When rhombohedral CdHgSTe [R3m] is calculated with r²SCAN, the conventional cell volume (hexagonal axes, 12 atoms) is 365.4 Å³.

When trigonal NbTcGa₂Al₈ [P312] is calculated with r²SCAN, the conventional cell volume (Z = 1) is 184.2 Å³.

We ran PBE on orthorhombic Fe₂Ni₃Cd₃Ga₂ [Cmcm] and found that its conventional cell volume (40 atoms) is 618.4 Å³.

We ran PBE on ZrOTe [P213] and found that its conventional cell volume is 226.0 Å³, its number of atoms in the cell is 12 and its volume per atom is 18.83 Å³.

We ran r²SCAN on TbRh2Sn [I4/mmm] and found that its conventional cell volume (8 atoms) is 144.7 Å³.

We ran PET-MAD-S 1.6 (machine-learned potential) on rhombohedral SnGeSc₄Se₈ [R3m] and found that its conventional cell volume (hexagonal axes) is 1121 Å³ and its number of atoms in the cell is 42.

When tetragonal Ag₂GaBSe₄ [I4̄2m] is calculated with PBEsol, the conventional cell volume (16 atoms) is 344.6 Å³.

When hexagonal Hf₅Si₃ [P6₃/mcm] is calculated with r²SCAN, the conventional cell volume (Z = 2) is 293.4 Å³.

When orthorhombic Ta₆W₅Nb [Immm] is calculated with r²SCAN, the conventional cell volume is 407.4 Å³ and the number of atoms in the cell is 24.

When orthorhombic Ba₄As₂Se [Pbam] is calculated with r²SCAN, the conventional cell volume (Z = 2) is 552.9 Å³.

We ran PBEsol on monoclinic VCrNi₁₀ [C2/m] and found that its conventional cell volume is 253.0 Å³ and its number of atoms in the cell is 24.

We ran rev-vdW-DF2 on orthorhombic W₃SnS₈ [Imm2] and found that its conventional cell volume is 464.7 Å³, its number of atoms in the cell is 24 and its volume per atom is 19.36 Å³.

When monoclinic Li₂HgHF₆ [C2/m] is calculated with PBEsol, the conventional cell volume is 217.0 Å³, the number of atoms in the cell is 20 and the volume per atom is 10.85 Å³.

We ran MACE-MPA-0 (machine-learned potential) on rhombohedral Ni₄SiGe₃ [R3] and found that its conventional cell volume (hexagonal axes) is 301.1 Å³ and its number of atoms in the cell is 24.

When hexagonal Nb₂Mn₃Al [P6₃/mmc] is calculated with r²SCAN, the conventional cell volume (12 atoms) is 177.7 Å³.

We ran LDA on orthorhombic MgCd₄SeTe₄ [Imm2] and found that its conventional cell volume is 641.0 Å³ and its number of atoms in the cell is 20.

When inverse perovskite Sr₃PbO is calculated with r2SCAN+rVV10, the conventional cell volume (5 atoms) is 135.8 Å³ and the volume per atom is 27.16 Å³.

When trigonal TiReSSe₃ [P3m1] is calculated with r2SCAN+rVV10, the conventional cell volume (6 atoms) is 123.5 Å³ and the volume per atom is 20.58 Å³.

We ran PBE on monoclinic InGaAl₂O₆ [Cm] and found that its conventional cell volume is 223.3 Å³ and its number of formula units Z is 2.

When cubic W₆AlSi [Pm3̄] is calculated with rev-vdW-DF2, the conventional cell volume (Z = 1) is 120.5 Å³.

When orthorhombic YPdAg [Pnma] is calculated with r²SCAN, the conventional cell volume (12 atoms) is 246.7 Å³.

When orthorhombic FeNi₂ [Cmcm] is calculated with r²SCAN, the conventional cell volume is 131.9 Å³ and the number of atoms in the cell is 12.

We ran r²SCAN on tetragonal Ta₃Nb₂Zn [P4/mmm] and found that its conventional cell volume is 103.8 Å³ and its number of atoms in the cell is 6.

We ran r²SCAN on SrLiSbTe3 [P21/m] and found that its conventional cell volume (Z = 2) is 388.2 Å³ and its volume per atom is 32.35 Å³.